Simulation summary

Calculations on tetragonal Bi2LaLiRb2 (P-4m2, tetragonal) with DFT (r2SCAN) yield a density of 4.96 g/cm³, an energy above competing phases of 11 meV/atom and a cohesive energy of 2.72 eV/atom.